{"compound": "K₂Ru₃CuP₄", "space_group": "P4̄m2", "method": "r2SCAN", "M_tot per f.u. [Bohr magnetons]": 0.00}
{"compound": "LaMnGe3", "space_group": "Cmmm", "method": "r2SCAN", "net magnetic moment [μB/formula unit]": 0.00}
{"compound": "Mg₂NBr", "space_group": "R3̄m", "method": "r2SCAN", "magnetic moment [μB/formula unit]": 0.00}
{"compound": "Ru₃Co₅", "space_group": "Pmm2", "method": "PBEsol", "remark": "another spin order may be lower", "magnetic moment per formula unit [μB]": 4.71}
{"compound": "La₈In₂Ga", "space_group": "Immm", "method": "r2SCAN", "net magnetic moment [μB per formula unit]": 0.00}
{"compound": "ErOs₂Si₂", "space_group": "I4/mmm", "method": "PBEsol", "remark": "other calculations of this phase find no net moment", "net magnetic moment [μB/formula unit]": 2.67}
{"compound": "VMn3Te8", "space_group": "R-3m", "method": "HSE06", "magnetic moment [μB/formula unit]": 10.72}
{"compound": "cubic NiRh₂O₄", "method": "HSE06", "magnetic moment [μB per formula unit]": 0.00}